DFT results

[DFT (r2SCAN)] YPtSn in P-62m: E_form = -1.0 eV/atom
[PW91] cubic barium stannate, under an applied pressure of 10 GPa (remark: doubtful): orientationally averaged effective hole mass (harmonic average) = 0.969 mₑ
[a thermal average over PBEsol's bands (fitted to HSE06's)] cubic perovskite CsMgH3, carriers: holes: hole transport effective mass m*σ from HSE06 bands = 0.678 mₑ
[rev-vdW-DF2] zinc imide in Pca21: volume = 11 Å^3/atom
[r²SCAN+rVV10 with independent particles and HSE06's gap, at long wavelengths] ZnP2S3 in P-1: zero-frequency birefringence at the independent-particle level = 0.505, long-wavelength refractive index (IPA) = 2.65
[r²SCAN+rVV10] Sc3I5Br in P3m1: D_calc = 4.87 g/cm^3, E_coh per atom = 3.73 eV/atom, D(EF) = 0.64 per eV per atom
[DFT (r2SCAN)] Si: the Si(001) surface with 2 P and 2 H added, structure fa1320: energy change from the start = 0.20 eV
[PBEsol+DMFT at 600 K with a fixed double counting] CrFe2GaGe2 in Cmmm: relative DMFT spectral weight of the magnetic ions at the poorer gap edge (taken as 0 for no gap or a gap set by a wide band) = 0.0 %